Q: What does r2SCAN give for chromium aluminum germanide (Cr3Al2Ge4) (Pmmn) (remark: the magnetic order is undecided)?
A: The net moment is 7.01 μB/formula unit.